Q: What does DFT (r2SCAN) give for Rb3InP2 [Ibam]?
A: The density is 3.46 g/cm³, the energy above competing phases is -58 meV/atom and the cohesive energy is 2.40 eV/atom.

Q: What does r2SCAN+rVV10 give for NaAlSiSe4 [I222]?
A: The density is 3.60 g/cm³, the energy above competing phases is -21 meV/atom and the cohesive energy is 3.86 eV/atom.

When ZnV2O6 (C2) is measured, the density is 4350 kg/m³.
Task: estimate the r2SCAN+rVV10 result for ZnV2O6 [R3].
Answer: density 4.56 g/cm³ and cohesive energy 5.47 eV/atom

Q: What does r2SCAN+U give for Ag2Cr4O13 [P1]?
A: The density is 3.59 g/cm³ and the energy above competing phases is 38 meV/atom.

Task: estimate the DFT (r2SCAN) result for SrHg3 [P63/mmc].
Answer: density 10.51 g/cm³, cohesive energy 1.26 eV/atom and states at Fermi level 0.52 per eV per atom

Task: estimate the r2SCAN+rVV10 result for Sn2MoS2 [P-6m2].
Answer: density 6.08 g/cm³, energy above competing phases 62 meV/atom, cohesive energy 4.35 eV/atom and states at Fermi level 0.23 per eV per atom

Task: estimate the DFT (r2SCAN) result for Y2SiBr [R-3m].
Answer: density 4.51 g/cm³, cohesive energy 4.76 eV/atom and states at Fermi level 0.427 per eV per atom

Task: estimate the r2SCAN+rVV10 result for RbMgNbO4 [P21/m].
Answer: density 4.13 g/cm³ and cohesive energy 5.73 eV/atom